Calculated properties

CaZn3SeTeS2 (space group Pmm2)
functional: DFT-PBEsol
conventional cell volume: 196.6 Å³
number of formula units Z: 1

LiAgBi2Se4 (space group P2/m)
functional: PET-OMat-S (machine-learned potential)
conventional cell volume: 200.3 Å³
number of formula units Z: 1